Simulation summary

According to r²SCAN, monoclinic ordered Hf₂.₅Ti₀.₅Rh₄In (P2/m, #10) (+1.2% biaxial strain in the (100) plane) has a distance from In to its farthest first-shell neighbor of 3.300 Å and a lattice strain Δd/d0 of the (100) planes of -1.075 %.